Computed values

DFT (r2SCAN) run on hawleyite (CdS) finished: hydrostatic piezoelectric coefficient dh = 0.0 pC/N, largest shear piezoelectric strain constant = 11.4 pC/N, maximum thickness-shear electromechanical coupling coefficient k² = 4.0 %, clamped-film sensing figure of merit = 3.99 GV/m